We ran r²SCAN+rVV10 on BiCuO2 in P21/m and found that its calculated monolayer band gap is 1.73 eV, its calculated smallest direct gap of the isolated layer is 2.07 eV and its calculated single-layer band gap including spin-orbit interaction is 1.51 eV.
We ran r²SCAN+rVV10 on BaFeC in P4/nmm and found that its calculated monolayer band gap is 0.00 eV.
We ran r²SCAN+U+rVV10 on Mn3Br7Cl in P3m1, no. 156 and found that its calculated monolayer band gap is 0.00 eV and its calculated single-layer bandgap for one spin direction is 3.51 eV.
When As in Cmce is calculated with r²SCAN+rVV10, the calculated monolayer band gap is 1.05 eV and the calculated smallest direct gap of the isolated layer is 1.06 eV.
We ran HSE06 on tritin tetroxide (Sn3O4) in P21/c, no. 14 and found that its calculated monolayer band gap is 3.68 eV.
We ran HSE06 on ZrIBr in P21/m and found that its calculated monolayer band gap is 0.91 eV.
When NaYBr4 in P2/m, no. 10 is calculated with HSE06, the calculated monolayer band gap is 4.60 eV.
We ran r²SCAN+rVV10 on CoTaTe3 in P21/m and found that its calculated monolayer band gap is 0.00 eV.
We ran HSE06 on PaCl3 in Cmcm, no. 63 and found that its calculated monolayer band gap is 1.61 eV.
When SnTeSe4 in P2/m, no. 10 is calculated with HSE06, the calculated monolayer band gap is 0.88 eV.
When Bi2GeTe4 in R-3m, no. 166 is calculated with r²SCAN+rVV10, the calculated monolayer band gap is 1.23 eV, the calculated smallest direct gap of the isolated layer is 1.32 eV and the calculated single-layer band gap including spin-orbit interaction is 0.44 eV.
When Ta3SCl7 in Cm is calculated with r²SCAN+rVV10, the calculated monolayer band gap is 1.15 eV.
We ran r²SCAN+rVV10 on Nb2Se in P4/nmm and found that its calculated monolayer band gap is 0.00 eV.
When NaBeInF4 in P21/m is calculated with HSE06, the calculated monolayer band gap is 5.04 eV.
We ran HSE06 on C12H10O12Pb3 in C2/c, no. 15 and found that its calculated monolayer band gap is 5.33 eV.
When Ba4PtN in C2/m is calculated with r²SCAN+rVV10, the calculated monolayer band gap is 0.00 eV.